Calculated properties

Calculations on O vacancy in amorphous La2Si2O7 (mean over sites) with HSE06 hybrid DFT (remark: this method failed its lab check; a learned potential made the glass) yield a trap level E_t − E_v (-1/-2) of 5.57 eV, a trap depth E_c − E_t (-1/-2) of 0.26 eV, a trap level E_t − E_v (+2/0) of 3.74 eV, a trap depth E_c − E_t (+2/0) of 2.09 eV, a trap level E_t − E_v (0/-2) of 5.42 eV and a trap depth E_c − E_t (0/-2) of 0.41 eV.

With r2SCAN+U, we obtain for LiCo(CO3)(PO4) (P21) a shortest C–O bond length of 1.22 Å, a shortest P–O bond length of 1.53 Å, a shortest Co–O bond length of 1.81 Å and a shortest Li–O bond length of 1.91 Å.

With HSE06 hybrid DFT, we obtain for WPt2Ni (I4/mmm) (on the lattice of WRu2Ni) (remark: without LO-TO splitting) a highest optical phonon frequency at Γ of 260 cm⁻¹.

Calculations on C4H6CoN14 (P-1) with r2SCAN+rVV10 yield an electron density-of-states effective mass of 9.4 m_0, an electron effective density of states (Nc) at room temperature of 7.2e+20 cm^-3, a separation between the lowest conduction band and the next one of the same spin of 0.16 eV, a hole effective mass m_p* of 24 m_0, a valence band DOS mass of 13 m_0 and a 300 K effective density of valence-band states N_V of 1.1e+21 cm^-3.